Calculated properties

| compound | space group | theory | spin Hall conductivity σ_SH from the r2SCAN meta-GGA [ħ/e S/cm] | unconventional spin Hall conductivity (r²SCAN, spin polarisation along the spin flow) [ħ/e S/cm] |
|---|---|---|---|---|
| Sc3SbSe2 | C2/c | r2SCAN, intrinsic part, bands filled at 300 K | -18 | 34 |